Compound; Space group; System; Functional; Remark; Result
FePd6Bi; No. 123; -; r²SCAN; metallic, and in good metals electrons carry most of the heat; "bulk over shear modulus 3.14; longitudinal sound speed 4.38 km/s; transverse sound speed 2.07 km/s; mean sound speed 2.33 km/s; Debye temperature 277 K; minimum lattice thermal conductivity 0.75 W/(m K)"
YSc2HfP4; No. 10; -; r²SCAN; -; "unscreened plasma energy of free electrons 4.25 eV; lowest plasmon 17.86 eV; sunlight absorbed by an opaque piece 59 %; daylight through a 10 nm film 36 %; width of hyperbolic range 0.00 eV; mean interband ε2 from 800 to 2500 nm 5.2"
GeSi4C2; No. 8; neutral Si monovacancy (site 4 of 8), 42-site supercell; r²SCAN; -; largest shift of a host atom 0.488 Å
ordered Ba2Sb0.5P0.5; No. 63; -; PBEsol; doubtful: the cell and its end members may not have kept one structure; energy of mixing from Ba2Sb and Ba2P in the I4/mmm structure 27.06 meV/atom
YbSi2 (11-20) (P6/mmm) on an InSe (0001) (P63/mmc) substrate; -; -; r²SCAN+rVV10 with HSE06 band edges; this method failed a lab check: a barrier's change between two metals on one substrate; "electron barrier -0.317 eV; hole barrier 1.44 eV"
FePdAu; No. 63; -; r²SCAN; -; states at Fermi level with spin-orbit coupling 0.65 per eV per atom
corundum-type Mg4Ta2O9; -; +0.75% (0001) biaxial strain; PBEsol; -; mean electron mass 1.01 electron masses
a-NiZrSi (atomic ratio Ni:Zr:Si = 58:35:7); -; -; r²SCAN; a learned potential made the glass; Kubo-Greenwood resistivity at 300 K 175 μΩ cm